Computed values

LaCuAgZn₃ in #187 | r2SCAN | absorptive part of the interband relative permittivity at 3 eV: 6.5 | absorptive part of the interband relative permittivity at 5 eV: 7.5
InSn₄S₅ in #87 | r2SCAN | absorptive part of the interband relative permittivity at 3 eV: 22 | absorptive part of the interband relative permittivity at 5 eV: 6.8
Sc₂Zn₂Al in #127 | r2SCAN | absorptive part of the interband relative permittivity at 0.5 eV: 33 | absorptive part of the interband relative permittivity at 0.75 eV: 24 | absorptive part of the interband relative permittivity at 1 eV: 30 | absorptive part of the interband relative permittivity at 1.25 eV: 35 | absorptive part of the interband relative permittivity at 1.5 eV: 23 | absorptive part of the interband relative permittivity at 2 eV: 18
Ca3Pd2P3 in Cmcm | r2SCAN | absorptive part of the interband relative permittivity at 0.5 eV: 10 | absorptive part of the interband relative permittivity at 0.75 eV: 3.5 | absorptive part of the interband relative permittivity at 1 eV: 3.2 | absorptive part of the interband relative permittivity at 1.25 eV: 5.1 | absorptive part of the interband relative permittivity at 1.5 eV: 9.4 | absorptive part of the interband relative permittivity at 2 eV: 8.7
Ta₃Pd₇Au₂ in #139 | r2SCAN | absorptive part of the interband relative permittivity at 3 eV: 26 | absorptive part of the interband relative permittivity at 5 eV: 9.9
Pd₂IrSe₆ in #12 | r2SCAN+rVV10 | absorptive part of the interband relative permittivity at 3 eV: 11 | absorptive part of the interband relative permittivity at 5 eV: 4.6
Zr4Rh12P in Im-3m | r2SCAN | absorptive part of the interband relative permittivity at 0.5 eV: 66 | absorptive part of the interband relative permittivity at 0.75 eV: 42 | absorptive part of the interband relative permittivity at 1 eV: 36 | absorptive part of the interband relative permittivity at 1.25 eV: 21 | absorptive part of the interband relative permittivity at 1.5 eV: 22 | absorptive part of the interband relative permittivity at 2 eV: 28
Sr₃In₉Al₂ in #71 | r2SCAN | absorptive part of the interband relative permittivity at 3 eV: 12 | absorptive part of the interband relative permittivity at 5 eV: 3.3
Sc₄NiZnGa₂ in #166 | r2SCAN | absorptive part of the interband relative permittivity at 3 eV: 15 | absorptive part of the interband relative permittivity at 5 eV: 8.2
Zr6GeAs3P2 in C2/m | r2SCAN | absorptive part of the interband relative permittivity at 0.5 eV: 84 | absorptive part of the interband relative permittivity at 0.75 eV: 26 | absorptive part of the interband relative permittivity at 1 eV: 20 | absorptive part of the interband relative permittivity at 1.25 eV: 23 | absorptive part of the interband relative permittivity at 1.5 eV: 19 | absorptive part of the interband relative permittivity at 2 eV: 15
Sc4Rh12P in Im-3m | r2SCAN | absorptive part of the interband relative permittivity at 3 eV: 21 | absorptive part of the interband relative permittivity at 5 eV: 7.6
PtAgAu in P3m1 | r2SCAN | absorptive part of the interband relative permittivity at 3 eV: 8.8 | absorptive part of the interband relative permittivity at 5 eV: 5.5
CaIrGaAl in #36 | r2SCAN | absorptive part of the interband relative permittivity at 3 eV: 8.9 | absorptive part of the interband relative permittivity at 5 eV: 4.6
La₃Pd₈Zn₃ in #12 | r2SCAN | absorptive part of the interband relative permittivity at 3 eV: 15 | absorptive part of the interband relative permittivity at 5 eV: 6.4
BaLaGa in #129 | r2SCAN | absorptive part of the interband relative permittivity at 0.5 eV: 24 | absorptive part of the interband relative permittivity at 0.75 eV: 31 | absorptive part of the interband relative permittivity at 1 eV: 33 | absorptive part of the interband relative permittivity at 1.25 eV: 26 | absorptive part of the interband relative permittivity at 1.5 eV: 23 | absorptive part of the interband relative permittivity at 2 eV: 16
Cr3Si-type Mo₃Pt | r2SCAN | absorptive part of the interband relative permittivity at 3 eV: 24 | absorptive part of the interband relative permittivity at 5 eV: 14
In3Ga4Sn4 in Amm2 | r2SCAN | absorptive part of the interband relative permittivity at 3 eV: 6.7 | absorptive part of the interband relative permittivity at 5 eV: 1.6
Sc₂Pt₃Cu₃ in #47 | r2SCAN | absorptive part of the interband relative permittivity at 0.5 eV: 43 | absorptive part of the interband relative permittivity at 0.75 eV: 23 | absorptive part of the interband relative permittivity at 1 eV: 24 | absorptive part of the interband relative permittivity at 1.25 eV: 32 | absorptive part of the interband relative permittivity at 1.5 eV: 35 | absorptive part of the interband relative permittivity at 2 eV: 26
TiNi₉Sb₂ in #123 | r2SCAN | absorptive part of the interband relative permittivity at 3 eV: 14 | absorptive part of the interband relative permittivity at 5 eV: 8.1
BaPd₄Sn₂ in #140 | r2SCAN | absorptive part of the interband relative permittivity at 0.5 eV: 64 | absorptive part of the interband relative permittivity at 0.75 eV: 44 | absorptive part of the interband relative permittivity at 1 eV: 28 | absorptive part of the interband relative permittivity at 1.25 eV: 17 | absorptive part of the interband relative permittivity at 1.5 eV: 14 | absorptive part of the interband relative permittivity at 2 eV: 10
Ba₂Au₂SnP in #187 | r2SCAN | absorptive part of the interband relative permittivity at 3 eV: 8.5 | absorptive part of the interband relative permittivity at 5 eV: 6.5
β-Ag₂Te | r2SCAN | absorptive part of the interband relative permittivity at 0.5 eV: 3.6 | absorptive part of the interband relative permittivity at 0.75 eV: 3.4 | absorptive part of the interband relative permittivity at 1 eV: 3.5 | absorptive part of the interband relative permittivity at 1.25 eV: 4.8 | absorptive part of the interband relative permittivity at 1.5 eV: 7.3 | absorptive part of the interband relative permittivity at 2 eV: 12
Sc₅Ni₂Pt in #140 | r2SCAN | absorptive part of the interband relative permittivity at 3 eV: 13 | absorptive part of the interband relative permittivity at 5 eV: 8.0
Sc4Pt5 in P63/mcm | r2SCAN | absorptive part of the interband relative permittivity at 3 eV: 14 | absorptive part of the interband relative permittivity at 5 eV: 12